Computed values

With HSE06, we obtain for In_Si substitutional impurity at the WSi<sub>2</sub>(110)∥Si(111) interface (1.95×10¹⁴ cm⁻²) (remark: an idealized interface; the same calculation in r2SCAN failed its lab check) a ΔSBH for electrons (doped − undoped) of 0.20 eV.
With r2SCAN, we obtain for Al in place of Si at the interface of IrSi(001) on Si(111) (0.65×10¹⁴ per cm²) (remark: another sort of site lies lower; an idealized interface; this method failed its lab check) a ΔSBH for electrons (doped − undoped) of 0.01 eV.
Calculations on Al impurity on a mixed (Ge,Si) site at the interface between C49-TiSi<sub>2</sub>(010) and Si<sub>0.5</sub>Ge<sub>0.5</sub>(001) (1.62×10¹⁴ cm⁻²) with r2SCAN (remark: a nearly equal site gives another shift; the Fermi level reaches a band edge; an idealized interface; this method failed its lab check) yield a ΔSBH for electrons (doped − undoped) of 0.22 eV.
With r2SCAN, we obtain for In in place of Si at the interface of ScSi(010) on Si(001) (1.69×10¹⁴ per cm²) (remark: a nearly equal site gives another shift; the Fermi level reaches a band edge; a lone dopant may differ; an idealized interface; this method failed its lab check) a ΔSBH for electrons (doped − undoped) of 0.05 eV.